First-principles data

Task: estimate the PBEsol+DMFT result for tetragonal Co2PtAl3 (P4/mmm).
Answer: largest lasting moment of a d shell in the paramagnet 0.119 μB, largest instantaneous moment of a d shell 1.317 μB and mass enhancement of the quasiparticles 1.264

Q: What does r²SCAN give for La2MgO2Se2 (P-4m2)?
A: The energy above hull is 53 meV/atom, the cohesive energy is 5.75 eV/atom and the density is 5.34 g/cm³.